DFT results

DFT (r2SCAN) predicts that monoclinic Sc$_{4}$SbTeBr$_{4}$ [P2/m] has a K$_{0}$ of 19 GPa. DFT (r2SCAN) gives NiGaV3Se8 [R3m] a K$_{0}$ of 59 GPa.